Computed values

Ba3SrTi4O12 [I4mm], electrons as charge carriers by r²SCAN+SOC → 300 K Seebeck coefficient when doped to 1e+18 carriers per cubic centimeter -531 μV/K, 300 K Seebeck coefficient when doped to 1e+19 carriers per cubic centimeter -335 μV/K, 300 K Seebeck coefficient when doped to 1e+20 carriers per cubic centimeter -158 μV/K, 300 K Seebeck coefficient when doped to 1e+21 carriers per cubic centimeter -34 μV/K